K4Ce3TiS8 in R-3m by r²SCAN+rVV10 -> unit-cell volume (hexagonal axes) 1261 Å³, number of formula units Z 3
Sr2XeF8 in P4/mnc, #128 by r²SCAN+rVV10 -> volume of the conventional unit cell 367.6 Å³, number of formula units Z 2
B2 YRh by PBE -> cell volume (Z = 1) 40.67 Å³
Sc2CaSnO6 in R3, #146 by PBEsol -> volume of the unit cell (hexagonal axes) 369.6 Å³, number of atoms in the cell 30
Ba2Mn3CoAs4 in P42/nnm by r²SCAN -> cell volume (Z = 2) 455.0 Å³
NaBiPoI2 in R3m, #160 by optB86b-vdW -> unit cell volume (hexagonal axes) 542.7 Å³, number of formula units Z 3, volume per atom 36.18 Å³
LiSr2CuH6 in Pm-3m by r²SCAN -> cell volume (40 atoms) 430.0 Å³
CsRbAuCl in R3m by PBEsol -> unit cell volume (hexagonal axes, Z = 3) 483.3 Å³
MnFe2P2 in I4/mmm, #139 by r²SCAN -> volume of the conventional unit cell (Z = 2) 122.4 Å³
Cs2Zr3Nb6Sn4C6 in R-3, #148 by r²SCAN -> volume of the unit cell (hexagonal axes) 1322 Å³, number of atoms in the cell 63, volume per atom 20.98 Å³
CdHg3Te4 in P-43m by PET-OMAD-S (machine-learned potential) -> unit cell volume 276.4 Å³, number of atoms in the cell 8
BaB2C2 in P4/mbm by PBEsol -> volume of the conventional unit cell (Z = 2) 129.7 Å³
CaPtSiGe2 in I4mm, #107 by AM05 -> cell volume 189.2 Å³, number of formula units Z 2, volume per atom 18.92 Å³
Cs3NaLiAl3TiF18 in Cm, #8 by r²SCAN -> unit cell volume 936.9 Å³, number of atoms in the cell 54, volume per atom 17.35 Å³
MgIn2Se2S2 in C2, #5 by MACE-MPA-0+D3(BJ) (machine-learned potential) -> unit-cell volume 370.1 Å³, number of formula units Z 2
WBSe3 in P-3m1, #164 by rev-vdW-DF2 -> unit cell volume (Z = 4) 378.2 Å³, volume per atom 18.91 Å³
Mo2Ru3IrCo2 in Pmm2, #25 by PBEsol -> unit cell volume (8 atoms) 104.3 Å³
WPb2 in P6222 by MACE-MPA-0 (machine-learned potential) -> cell volume 199.7 Å³, number of formula units Z 3, volume per atom 22.19 Å³
SnS2 in Ibam, #72 by r²SCAN+rVV10 -> cell volume 348.0 Å³, number of atoms in the cell 12, volume per atom 29.00 Å³
KMgHg2P in P4/nmm by r²SCAN+rVV10 -> cell volume V (Z = 2) 245.2 Å³, volume per atom 24.52 Å³
Sc2Se in P4/nmm, #129 by r²SCAN -> unit-cell volume (Z = 2) 133.0 Å³
WRu5N3 in P3m1, #156 by r²SCAN -> volume of the unit cell 101.0 Å³, number of formula units Z 1, volume per atom 11.22 Å³
cubic perovskite BaZrO3 by rigid-ion Morse (force field) -> unit-cell volume 73.89 Å³, number of atoms in the cell 5
MgZnSe2 in R-3m, #166 by PBEsol -> unit cell volume (hexagonal axes) 231.7 Å³, number of atoms in the cell 12